Simulation summary

According to r²SCAN+rVV10 with HSE06 band edges, scheelite-type CaWO4(112) with a Fe(110) overlayer has a barrier height Φ_Bn of 1.24 eV.
At the r²SCAN with HSE06 band edges level, Ta2AlC/Si(001) (remark: this method failed its lab check) shows a barrier height Φ_Bn of 0.22 eV and a barrier height Φ_Bp of 0.90 eV.
According to r²SCAN+rVV10 with HSE06 band edges, ScF3(110) contacted by FeRh(110) (remark: this method failed a lab check: a barrier's change between two metals on one substrate) has a barrier height Φ_Bn of 2.86 eV and a barrier height Φ_Bp of 5.93 eV.
At the r²SCAN with HSE06 band edges level, ZrSi on Si(111), with segregated Te (remark: this method failed its lab check) shows a barrier height Φ_Bn of 0.04 eV and a barrier height Φ_Bp of 1.08 eV.
At the r²SCAN+rVV10 with HSE06 band edges level, spinel-type ZnAl2O4(001) with a V(110) overlayer shows a barrier height Φ_Bn of 1.65 eV.
According to r²SCAN with HSE06 band edges, NbRh3/AlGaN2(000-1) (remark: this method failed its lab check) has a barrier height Φ_Bn of 1.84 eV and a barrier height Φ_Bp of 2.34 eV.
At the r²SCAN+rVV10 with HSE06 band edges level, MgO(100) contacted by Li(110) (remark: this method failed a lab check: a barrier's change between two metals on one substrate) shows a barrier height Φ_Bn of 1.71 eV and a barrier height Φ_Bp of 4.98 eV.
According to r²SCAN+rVV10 with HSE06 band edges, orthorhombic SrZrO3(010) contacted by Au(100) (remark: this method failed a lab check: a barrier's change between two metals on one substrate) has a barrier height Φ_Bn of 2.39 eV and a barrier height Φ_Bp of 2.91 eV.
According to r²SCAN with HSE06 band edges, Rh2Ge/SiGe(001) has a barrier height Φ_Bn of 0.94 eV and a barrier height Φ_Bp of 0.09 eV.
According to r²SCAN+rVV10 with HSE06 band edges, Ag2SO4(011) contacted by HoS(100) (remark: this method failed a lab check: a barrier's change between two metals on one substrate; 4f levels left out) has a barrier height Φ_Bn of 0.60 eV and a barrier height Φ_Bp of 2.56 eV.
According to r²SCAN with HSE06 band edges, YC2/CdS(10-10) (remark: this method failed its lab check) has a barrier height Φ_Bn of 0.13 eV and a barrier height Φ_Bp of 2.03 eV.
At the r²SCAN with HSE06 band edges level, NbB/AlN(000-1) (remark: this method failed its lab check) shows a barrier height Φ_Bn of 2.07 eV and a barrier height Φ_Bp of 3.54 eV.
At the r²SCAN with HSE06 band edges level, Ni2Si/Si(110), with interfacial Er (remark: this method failed its lab check; 4f levels left out) shows a barrier height Φ_Bn of 0.39 eV and a barrier height Φ_Bp of 0.73 eV.
At the r²SCAN+rVV10 with HSE06 band edges level, Zr-terminated orthorhombic perovskite-type SrZrO3(010) with a Na(110) overlayer shows a barrier height Φ_Bn of 0.52 eV.
At the r²SCAN+rVV10 with HSE06 band edges level, La2SiO5(010) contacted by RuO2(110) (remark: this method failed a lab check: a barrier's change between two metals on one substrate) shows a barrier height Φ_Bn of 4.08 eV and a barrier height Φ_Bp of 2.16 eV.
At the r²SCAN+rVV10 with HSE06 band edges level, Ge2As2Te5(0001) contacted by Ta(111) (remark: this method failed a lab check: a barrier's change between two metals on one substrate) shows a barrier height Φ_Bn of 0.43 eV and a barrier height Φ_Bp of 0.02 eV.
At the r²SCAN+rVV10 with HSE06 band edges level, AlInP2(100) [zincblende (110)] contacted by Sn(100) (remark: this method failed a lab check: a barrier's change between two metals on one substrate) shows a barrier height Φ_Bn of 1.04 eV and a barrier height Φ_Bp of 1.15 eV.
At the r²SCAN with HSE06 band edges level, Ni2Si/InAs(001) (remark: this method failed a lab check: a barrier's change between two contacts on one III–V crystal; this method failed a lab check: a barrier's change between two nitrides or other such compounds on Si or Ge) shows a barrier height Φ_Bn of -0.31 eV and a barrier height Φ_Bp of 0.56 eV.
At the r²SCAN+rVV10 with HSE06 band edges level, Ge2As2Te5(0001) contacted by Mo2N(001) (remark: this method failed a lab check: a barrier's change between two metals on one substrate) shows a barrier height Φ_Bn of -0.04 eV and a barrier height Φ_Bp of 0.49 eV.
According to r²SCAN+rVV10 with HSE06 band edges, AlAs(100) contacted by TaSb2(001) (remark: this method failed a lab check: a barrier's change between two metals on one substrate) has a barrier height Φ_Bn of 0.89 eV and a barrier height Φ_Bp of 1.09 eV.
At the r²SCAN+rVV10 with HSE06 band edges level, BaSnO3(100) contacted by BaPd(010) (remark: this method failed a lab check: a barrier's change between two metals on one substrate) shows a barrier height Φ_Bn of -0.58 eV and a barrier height Φ_Bp of 3.16 eV.
According to r²SCAN+rVV10 with HSE06 band edges, SrTiN2(001) contacted by VRh3(100) (remark: this method failed a lab check: a barrier's change between two metals on one substrate) has a barrier height Φ_Bn of -0.09 eV and a barrier height Φ_Bp of 2.00 eV.
At the r²SCAN+rVV10 with HSE06 band edges level, Fm-3m GdSb(100) on I41/amd YVO4(110) (remark: this method failed a lab check: a barrier's change between two metals on one substrate; 4f levels left out) shows a barrier height Φ_Bn of 0.405 eV and a barrier height Φ_Bp of 4.05 eV.
At the r²SCAN+rVV10 with HSE06 band edges level, BaMg2Sb2(0001) contacted by Pd(111) (remark: this method failed a lab check: a barrier's change between two metals on one substrate) shows a barrier height Φ_Bn of 0.487 eV and a barrier height Φ_Bp of 0.679 eV.